When hexagonal HgS (mercury sulfide) in P6$_{3}$/mmc is calculated with DFT (PBEsol), the volume of the unit cell (4 atoms) is 83.78 Å³. When tetragonal Cl8 Cs1 In2 Rb1 in I$\bar{4}$ is calculated with r2SCAN+rVV10, the volume of the unit cell is 789.8 Å³, the number of formula units Z is 2 and the volume per atom is 32.91 Å³. We ran DFT (PBEsol) on TaCo2 in Cmmm and found that its volume of the unit cell (12 atoms) is 147.4 Å³. We ran r2SCANh on monoclinic Hg1 O11 Ta4 in C2/c and found that its volume of the unit cell is 785.3 Å³ and its number of atoms in the cell is 64. We ran DFT (PBEsol) on tetragonal Ag2 Hf1 Ta5 in P$\bar{4}$m2 and found that its volume of the unit cell is 142.1 Å³, its number of formula units Z is 1 and its volume per atom is 17.76 Å³. When Nd3(OH)9·4H2O in P21/m is calculated with r2SCAN+rVV10, the volume of the unit cell (66 atoms) is 557.7 Å³. When tetragonal Au4 Sc3 in I4/mmm is calculated with DFT (PBEsol), the volume of the unit cell (14 atoms) is 263.7 Å³. We ran r2SCAN meta-GGA on antifluorite magnesium silicide and found that its volume of the unit cell is 253.3 Å³ and its number of atoms in the cell is 12. When tetragonal ordered Hf$_{0.25}$Zr$_{0.75}$O$_{2}$ in P4/mmm is calculated with DFT (PBEsol), the volume of the unit cell is 129.2 Å³ and the number of atoms in the cell is 12. We ran HSE06 hybrid DFT on rhombohedral Hg1 S1 Te3 Zn3 in R3m and found that its volume of the unit cell (hexagonal axes, 24 atoms) is 675.4 Å³ and its volume per atom is 28.14 Å³. When Fe2CrAl in P4/mmm is calculated with r2SCAN meta-GGA, the volume of the unit cell is 48.00 Å³, the number of formula units Z is 1 and the volume per atom is 12.00 Å³. When HfZrTi2N4 in Cmmm is calculated with TM, the volume of the unit cell is 172.4 Å³ and the number of formula units Z is 2. When monoclinic Ge2 Si4 W3 in Cm is calculated with r2SCAN meta-GGA, the volume of the unit cell (18 atoms) is 251.4 Å³. When orthorhombic Cu3 Ga1 Li2 Si2 in Amm2 is calculated with r2SCAN meta-GGA, the volume of the unit cell is 235.5 Å³ and the number of formula units Z is 2. We ran r2SCAN+rVV10 on orthorhombic Al2 Se1 Te2 in Imm2 and found that its volume of the unit cell (10 atoms) is 298.6 Å³. When tetragonal Cu1 Pt8 in I4/mmm is calculated with GFN1-xTB (tight binding), the volume of the unit cell is 303.4 Å³ and the number of atoms in the cell is 18. We ran r2SCAN meta-GGA on Hf5Si4N in R-3m and found that its volume of the unit cell (hexagonal axes, Z = 3) is 519.5 Å³. When Sr4PbO5 in I4 is calculated with r2SCAN meta-GGA, the volume of the unit cell (Z = 2) is 346.6 Å³. When rhombohedral As2 Ba6 Ca2 Te5 in R$\bar{3}$m is calculated with r2SCAN+rVV10, the volume of the unit cell (hexagonal axes, 45 atoms) is 1780 Å³. We ran r2SCAN meta-GGA on trigonal Al5 Ge1 Se4 in P$\bar{3}$m1 and found that its volume of the unit cell is 507.8 Å³ and its number of atoms in the cell is 20. We ran DFT-LDA on hexagonal Al1 Cs1 Si1 in P6$_{3}$/mmc and found that its volume of the unit cell (Z = 2) is 184.2 Å³. We ran SevenNet-0 (machine-learned potential) on orthorhombic As2 La1 Pd2 in Fmmm and found that its volume of the unit cell (Z = 4) is 399.3 Å³. When rhombohedral As2 Br1 Ca4 I1 in R$\bar{3}$m is calculated with PET-OMat-S (machine-learned potential), the volume of the unit cell (hexagonal axes, 24 atoms) is 725.3 Å³ and the volume per atom is 30.22 Å³. When Sr2Mn2O4Se in Pnma is calculated with r2SCAN meta-GGA, the volume of the unit cell is 613.4 Å³, the number of formula units Z is 4 and the volume per atom is 17.04 Å³.